| formula | method | remark | real part of the refractive index at 1550 nm |
|---|---|---|---|
| glassy Ge₂₆S₆₄Se₁₀ | r²SCAN with HSE06's shift | a learned potential made the glass | 2.068 |